r²SCAN+rVV10 run on β-W(111) on trigonal Ge2Sb2Te5(0001) (remark: this method failed a lab check: work of separation) finished: interface separation energy = 2.81 J/m2
r²SCAN+rVV10 run on Cu3Au(111) on an Al-terminated Nb2AlC(0001) (211 MAX structure) substrate finished: work of interfacial separation per unit area = 3.36 J/m2, work of adhesion (lesser of the work of separation and twice the metal surface energy) = 3.26 J/m2, Young's contact angle = 0 °, interfacial separation = 2.14 Å
r²SCAN+rVV10 run on zircon-type NbBO4(100) on triclinic Nb2Se9(010) finished: interface separation energy = 0.861 J/m2, minimum distance across the interface d_min = 1.99 Å, dipole-induced potential shift at the interface = 0.709 eV
r²SCAN+rVV10 run on Tl(0001) on a Ta-terminated TaN(0001) (ε-TaN structure) substrate finished: work of interfacial separation per unit area = 2.89 J/m2, work of adhesion (lesser of the work of separation and twice the metal surface energy) = 0.938 J/m2, Young's contact angle = 0 °, interfacial separation = 2.19 Å
r²SCAN+rVV10 run on hexagonal Ti2AlC(0001) on hexagonal Sm(0001) finished: interface separation energy = 3.03 J/m2, minimum distance across the interface d_min = 3.01 Å, Φ(Ti2AlC) − Φ(Sm) = 1.44 eV
r²SCAN+rVV10 run on Pm-3m YPd3(100) on P63/mmc YSF(10-10) (remark: this method failed a lab check: work of separation) finished: interface separation energy = 1.31 J/m2
r²SCAN+rVV10 run on hexagonal C(0001) on cubic SrCl2(111) (remark: this method failed a lab check: work of separation) finished: interface separation energy = 0.218 J/m2
r²SCAN+rVV10 run on tetragonal HfH2(101) on rhombohedral MgB9N(10-11) (remark: this method failed a lab check: work of separation) finished: interface separation energy = 2.87 J/m2
r²SCAN+rVV10 run on Im-3m Li(100) on P-3m1 Zr5Te6(11-20) finished: interface separation energy = 1.26 J/m2, minimum distance across the interface d_min = 2.57 Å, Φ(Li) − Φ(Zr5Te6) = -0.631 eV
r²SCAN+rVV10 run on Pm-3m HoHg(110) on R-3c GaF3(01-12) (remark: this method failed a lab check: work of separation) finished: interface separation energy = 2.36 J/m2
r²SCAN+rVV10 run on tetragonal AgInS2(110) on tetragonal AlGaAs2(112) [zincblende (110)], fit 2 finished: interface separation work (W_sep) = 1.49 J/m2, closest atomic contact across the interface = 2.26 Å, dipole-induced energy shift at the interface = 0.17 eV
r²SCAN+rVV10 run on tetragonal SrS2(001) on cubic Si(100) finished: interface separation energy = 2.42 J/m2, minimum distance across the interface d_min = 2.13 Å
r²SCAN+rVV10 run on cubic ZnS(110) on cubic RuS2(100) finished: interface separation energy = 0.776 J/m2, minimum distance across the interface d_min = 2.34 Å, dipole-induced potential shift at the interface = 0.269 eV
r²SCAN+rVV10 run on trigonal CaSb2O6(10-12) on cubic C(100) finished: interface separation energy = 1.50 J/m2, minimum distance across the interface d_min = 1.38 Å, dipole-induced potential shift at the interface = 0.35 eV
r²SCAN+rVV10 run on P63/mmc Pt2Si3(0001) on Fd-3m Ge(111) (remark: this method failed a lab check: work of separation) finished: interface separation energy = 2.39 J/m2
r²SCAN+rVV10 run on cubic YZn(110) on orthorhombic TiGe2(010), fit 3 finished: interface separation energy = 2.17 J/m2, minimum distance across the interface d_min = 2.44 Å, Φ(YZn) − Φ(TiGe2) = -0.875 eV
r²SCAN+rVV10 run on Im-3m W(110) on Fm-3m TaN(100), fit 2 finished: interface separation energy = 3.89 J/m2, minimum distance across the interface d_min = 2.31 Å, Φ(W) − Φ(TaN) = 1.95 eV
r²SCAN+rVV10 run on hexagonal WC(10-10) on tetragonal ZnGeAs2(100) (remark: this method failed a lab check: work of separation) finished: interface separation energy = 1.75 J/m2
r²SCAN+rVV10 run on P63mc MoN(10-10) on I4/mcm CuAl2(110) finished: interface separation energy = 2.63 J/m2, minimum distance across the interface d_min = 1.82 Å
r²SCAN+rVV10 run on tetragonal ZrO2(100) on cubic Y2O3(110) finished: interface separation energy = 3.12 J/m2, minimum distance across the interface d_min = 2.10 Å, dipole-induced potential shift at the interface = 1.14 eV
r²SCAN+rVV10 run on Pm-3m ScAl3(100) on C2/c SrAl4O7(100) (remark: this method failed a lab check: work of separation) finished: interface separation energy = 0.94 J/m2
r²SCAN+rVV10 run on orthorhombic Ir2Si(010) on rhombohedral B(01-12) (remark: this method failed a lab check: work of separation) finished: interface separation energy = 3.47 J/m2
r²SCAN+rVV10 run on tetragonal Pd4Se(001) on rhombohedral SbI3(0001) (remark: this method failed a lab check: work of separation) finished: interface separation energy = 1.25 J/m2
r²SCAN+rVV10 run on orthorhombic GeAsSe(001) on vacancy-ordered double perovskite Cs2ZrCl6(100) finished: interface separation energy = 0.15 J/m2, minimum distance across the interface d_min = 3.51 Å, dipole-induced potential shift at the interface = 0.33 eV
r²SCAN+rVV10 run on cation-ordered rock-salt Li3NbO4(100) on rhombohedral KPrS2(10-14) finished: interface separation energy = 0.50 J/m2, minimum distance across the interface d_min = 2.58 Å, dipole-induced potential shift at the interface = -0.22 eV
r²SCAN+rVV10 run on I4/mmm BaO2(001) on Fd-3m Si(100), fit 2 finished: interface separation energy = 2.48 J/m2, minimum distance across the interface d_min = 1.56 Å, dipole-induced potential shift at the interface = -0.0572 eV
r²SCAN+rVV10 run on Fm-3m Ir(111) on P63/mmc Zr3Al3C5(0001) finished: interface separation energy = 4.16 J/m2, minimum distance across the interface d_min = 2.42 Å, Φ(Ir) − Φ(Zr3Al3C5) = 2.77 eV
r²SCAN+rVV10 run on cubic Ca(111) on cubic Lu2O3(110) (remark: this method failed a lab check: work of separation) finished: interface separation energy = 1.20 J/m2
r²SCAN+rVV10 run on cubic TiNiSn(110) on tetragonal PbTiO3(100) finished: interface separation energy = 1.70 J/m2, minimum distance across the interface d_min = 1.94 Å, dipole-induced potential shift at the interface = 0.80 eV
r²SCAN+rVV10 run on Im-3m Na(100) on Pm-3m LuMg(100) finished: interface separation energy = 0.877 J/m2, minimum distance across the interface d_min = 3.48 Å, Φ(Na) − Φ(LuMg) = -0.584 eV
r²SCAN+rVV10 run on cubic ThN(100) on spinel MgSc2S4(110) (remark: this method failed a lab check: work of separation) finished: interface separation energy = 1.30 J/m2
r²SCAN+rVV10 run on rhombohedral Sb2TeSe2(0001) on tetragonal SrO2(001) finished: interface separation energy = 0.35 J/m2, minimum distance across the interface d_min = 3.31 Å